Calculated properties

DFT-PBEsol predicts that ordered Hf₀.₂₅Zr₀.₂₅Ti₀.₅N (space group P4mm) has a softest optical mode frequency at q = 0 (negative if unstable) of 133.4 1/cm, a phonon resistivity ρph perpendicular to c at room temperature of 25.22 μΩ cm, a phonon-limited electrical resistivity ρc at room temperature of 24.90 μΩ cm, an EPC constant λ of 1.046 and an electron mean free path (EMFP) at room temperature of 3.272 nm.
PET-MAD-S 1.6 (machine-learned potential) predicts that LuScInN3 (space group I4mm) has a softest optical mode frequency at q = 0 (negative if unstable) of 115.3 1/cm, a mean κ_lat (T = 300 K) of 13.73 W/(m K), a κL perpendicular to c at room temperature of 15.31 W/(m K), a c-axis component of the lattice thermal conductivity tensor at room temperature of 10.57 W/(m K) and a mean κ_lat of the monoisotopic crystal at room temperature of 13.74 W/(m K).
PET-OMat-S (machine-learned potential) gives ordered LaSc₀.₅Al₀.₅N₂ (space group R3m) a softest optical mode frequency at q = 0 (negative if unstable) of -59.66 1/cm.
DFT-PBEsol predicts that Cu2O (space group Pn-3m) (+1.5% uniaxial strain along [001], other dimensions held) has a softest optical mode frequency at q = 0 (negative if unstable) of 65.98 1/cm.
DFT-r2SCAN predicts that WC-type NbN (space group P-6m2) (+2% biaxial strain in the (11-20) plane) has a softest optical mode frequency at q = 0 (negative if unstable) of 483.7 1/cm.
DFT-PBEsol predicts that WIr₂Cu (space group P4/mmm) has a softest optical mode frequency at q = 0 (negative if unstable) of 105.6 1/cm, a phonon resistivity ρph perpendicular to c at room temperature of 10.98 μΩ cm, a phonon-limited electrical resistivity ρc at room temperature of 17.88 μΩ cm, an EPC constant λ of 0.541 and an electron mean free path (EMFP) at room temperature of 5.210 nm.
DFT-PBEsol gives β-SiC (-2% strain applied along the [110] axis) a softest optical mode frequency at q = 0 (negative if unstable) of 789.0 1/cm.
DFT-PBEsol gives RuCuAl (space group I4mm) a softest optical mode frequency at q = 0 (negative if unstable) of 189.1 1/cm.
MACE-MPA-0 (machine-learned potential) gives TaNbSi (space group P3m1) a softest optical mode frequency at q = 0 (negative if unstable) of 95.01 1/cm.
PET-MAD-S 1.6 (machine-learned potential) predicts that In₂AlAs₂Sb (space group I-4m2) has a softest optical mode frequency at q = 0 (negative if unstable) of 46.63 1/cm.
rev-vdW-DF2 predicts that ordered W₀.₅Mo₀.₅Te₂ (space group P-6m2) (-1.5% (0001) biaxial strain) has a softest optical mode frequency at q = 0 (negative if unstable) of 24.24 1/cm.
DFT-PBE gives Mg₃NF₃ (space group Pm-3m) (+2.4% biaxial strain parallel to (111), zero out-of-plane strain) a softest optical mode frequency at q = 0 (negative if unstable) of 194.7 1/cm.
DFT-PBEsol predicts that wurtzite LiF (space group P63mc) has a softest optical mode frequency at q = 0 (negative if unstable) of 146.6 1/cm.
DFT-PBEsol predicts that rock-salt CaO (space group Fm-3m) (-1.5% uniaxial strain along [001]) has a softest optical mode frequency at q = 0 (negative if unstable) of 263.0 1/cm.
PET-MAD-S 1.6 (machine-learned potential) gives ordered Mg₀.₅Zn₀.₅Se (space group P3m1) a softest optical mode frequency at q = 0 (negative if unstable) of 56.41 1/cm.
PET-OMAD-S (machine-learned potential) gives HfTaNb₄N₆ (space group Pm) a softest optical mode frequency at q = 0 (negative if unstable) of 131.4 1/cm.
DFT-PBEsol predicts that δ-TiH₂ (under 1.5 GPa pressure) has a softest optical mode frequency at q = 0 (negative if unstable) of 1177 1/cm.
SevenNet-l3i5 (machine-learned potential) gives NaPCO (space group R3m) a softest optical mode frequency at q = 0 (negative if unstable) of -78.27 1/cm.
PET-MAD-S 1.6 (machine-learned potential) gives InAuPtSn (space group P3m1) a softest optical mode frequency at q = 0 (negative if unstable) of 68.11 1/cm.
PET-OMAD-S (machine-learned potential) gives AgTlSe2 (space group I-42d) a softest optical mode frequency at q = 0 (negative if unstable) of 32.53 1/cm.
optB88-vdW predicts that NbC (space group P-6m2) (lattice parameters set to NbN values) has a softest optical mode frequency at q = 0 (negative if unstable) of 515.3 1/cm.
DFT-PBEsol predicts that B2 RuAl (space group Pm-3m) (+4.5% [110]/[001] shear strain) has a softest optical mode frequency at q = 0 (negative if unstable) of 291.3 1/cm, an EPC constant λ of 0.378 and an electron mean free path (EMFP) at room temperature of 8.490 nm.
PET-OMat-S (machine-learned potential) gives PdPtSn₂ (space group P-3m1) a softest optical mode frequency at q = 0 (negative if unstable) of 90.31 1/cm.
DFT (LDA) gives AgAl (space group P-3m1) a softest optical mode frequency at q = 0 (negative if unstable) of 58.98 1/cm.